tetragonal UCoGa5 (space group P4/mmm) by optB88-vdW -> density of states N(E) averaged over approximately E_F ± 0.2 eV 0.597 states/eV per atom
ZnSnP2 (space group P-4m2) by r²SCAN (remark: signs depend on the cell's orientation) -> linear EO (Pockels) coefficient r51 2.57 pm/V, linear EO (Pockels) coefficient r13 2.37 pm/V
alpha-ZnP2O6 (space group C2/c) by r²SCAN -> calculated density 3.63 g cm⁻³, ΔE vs. competing phases -37 meV/atom, E_coh per atom 5.01 eV per atom; vs measured: ZnP2O6 (amorphous): density 2.88 g/cm³ (melt-quenched glass)
rhombohedral Ga4C3 (space group R-3m), nonmagnetic calculation by r²SCAN -> enthalpy of formation 0.46 eV per atom
cubic CaPdSi (space group P213) by r²SCAN -> absorption cross section per unit volume of a small sphere in water from 400 to 700 nm 19 μm²/μm³, absorption cross section per unit volume of a small sphere in water from 700 to 1350 nm 6.0 μm²/μm³
triclinic Ag2ZrSe3 (space group P1) by r²SCAN -> conduction-band effective mass at 7° from [1−10] 0.42 m0, conduction-band effective mass at 25° from [01−1] 0.84 m0, conduction-band effective mass at 7° from [111] 4.3 m0
MnH2F6 (space group C2/c) by r2SCAN+U+rVV10 -> ΔE_hull 33 meV/atom, calculated density 2.97 g cm⁻³
hexagonal Au2InAl2 (space group P63/mmc) by r²SCAN -> CIELAB lightness L* 80, a* value 3, CIE b* -7, C* (CIELAB color) 8
NiRhP6 (space group C2/m) by HSE -> largest magnitude of the magnetisation integrated over one Ni-centred atomic sphere 0.75 μB
AgAlSiSe4 (space group I-4) by r2SCAN+rVV10 shifted to the HSE06 gap -> photon energy at which the direct absorption coefficient reaches 1 μm⁻¹ 3.44 eV, calculated absorption onset energy minus bandgap 0.28 eV, photon energy at which the direct absorption coefficient reaches 10 μm⁻¹ 3.72 eV, direct contribution to the absorption coefficient at 589 nm 0.00 per μm, ideal solar cell efficiency for a 0.5 μm thick absorber with direct absorption only 1.4 %
Pd4Cu3Ag2 (space group Immm) by GGA-PBEsol -> volume 14.0 Å3/atom
hexagonal Hf2Co3Al (space group P63/mmc) by r²SCAN -> bulk modulus B_0 158 GPa
triclinic Pt2Pd8Sn (space group P-1), neutral Pd vacancy (site 1 of 4), calculated in a cell of 33 atoms by r²SCAN -> average outward relaxation of the first-neighbor shell around the defect -0.045 Å, greatest distance moved by any host atom 0.093 Å
tetragonal OsGa3 (space group P42/mnm), Ge at the Ga position, lattice site 8j, frac. coords. 0.35 0.35 0.27, grown under conditions where the defect forms most readily by r2SCAN with HSE06 band edges -> formation energy with the Fermi level at midgap 0.06 eV
rhombohedral SnSe2 (space group R-3m), P = 3 GPa by rVV10 (remark: without LO-TO splitting) -> highest-frequency Γ mode without LO–TO splitting 228 cm^-1
monoclinic CuAlO(AsO4) (space group P21/c) by r2SCAN and HSE06 -> frequency of the strongest IR mode 650 cm^-1, intensity of the strongest IR band 591 km/mol, total IR intensity 4718 km/mol, highest polar longitudinal optical phonon frequency 1019 cm^-1
monoclinic CsNaRuBr6 (space group C2) by r2SCAN+rVV10 -> a-axis electron effective mass 16 m0
Ag2ZnSiTe4 (space group I-4) by r2SCAN+rVV10 -> electron effective mass for density of states calculations 0.14 m0, effective DOS N_c (T = 300 K) 1.2e+18 cm⁻³, energy separation between the two lowest conduction bands 0.73 eV, hole effective mass m_h* 0.48 m0, effective hole mass for density of states calculations 0.54 m0, effective density of states in the valence band at room temperature 1e+19 cm⁻³
In2SbP (space group I-42d) by r2SCAN+rVV10 -> vibrational contribution to the free energy at 50 K 29 meV/atom, vibrational contribution to the free energy at 100 K 23 meV/atom, vibrational contribution to the free energy at 200 K 0.0 meV/atom, vibrational contribution to the free energy at 298 K -34 meV/atom, vibrational contribution to the free energy at 600 K -182 meV/atom, vibrational contribution to the free energy at 1000 K -436 meV/atom
monoclinic Y15FeGe16O56 (space group Cm) by r²SCAN -> enthalpy of formation -2.78 eV per atom
La2MnN3 (space group Immm), at 600 K by r²SCAN -> median mean free path (MFP) of heat-conducting phonons 9.2 nm, median group speed of heat-conducting phonon modes 3.1 km/s, median lifetime of heat-carrying phonons 3.4 ps
KRhSe2 (space group P-3m1), (10-10) surface, 9.9 Å film by r²SCAN -> surface ionisation energy 4.17 eV
monoclinic TaCl4 (space group C2/m), neutral Ta self-interstitial, calculated in a cell of 40 atoms by rVV10 -> calculated largest gap near E_F 0.367 eV, calculated highest occupied to lowest unoccupied eigenvalue gap 0.000 eV
BaCaPb (space group Pnma), -1.5% biaxial strain in the (100) plane, other dimensions held by r²SCAN -> calculated band gap 0.50 eV